DFT results

| crystal | space group | theory | remark | result |
|---|---|---|---|---|
| CsKTe | Pbca | r2SCAN meta-GGA | - | unit cell volume (24 atoms) 1088 Å³ |
| CaNb2As2P | P-3m1 | GGA-PBE | - | cell volume V 118.3 Å³; number of atoms in the cell 6 |
| Cs2KBi | P63/mmc | r2SCAN+rVV10 | - | cell volume (8 atoms) 413.5 Å³ |
| Heusler VNi2Sn | Fm-3m | GGA-PBE | - | unit-cell volume 221.1 Å³; number of formula units Z 4; volume per atom 13.82 Å³ |
| SnPb3S3Se | Pmmm | PET-OMat-S (machine-learned potential) | - | volume of the conventional unit cell (8 atoms) 218.5 Å³ |
| (AsF3)(BF3) | P21/c | r2SCAN meta-GGA | - | volume of the conventional unit cell (Z = 4) 475.5 Å³; volume per atom 14.86 Å³ |
| Mo3S5Se | Cm | rVV10 | - | conventional cell volume 344.4 Å³; number of formula units Z 2; volume per atom 19.13 Å³ |
| CsNbSe3 | Cmc21 | r2SCAN+rVV10 | - | unit cell volume (Z = 4) 604.0 Å³ |
| Li2Ba2O3 | I213 | HSE06 hybrid DFT | - | cell volume V (28 atoms) 513.2 Å³; volume per atom 18.33 Å³ |
| HfTeO4 | P21/c | r2SCAN+D4 | - | cell volume 300.5 Å³; number of formula units Z 4 |
| Ru2Rh | P-6m2 | vdW-DF3-opt1 | - | cell volume V (6 atoms) 81.27 Å³ |
| Zr2FePd | P4/mmm | PET-OMat-S (machine-learned potential) | doubtful: it relaxed to a cell whose proportions differ from the given one's by over 8% | cell volume 69.25 Å³; number of atoms in the cell 4 |